DFT results

[PBEsol+DMFT] MoNbSSe₃ (P3m1): electronic specific heat coefficient Cel/T = 8.136 mJ/(mol K²)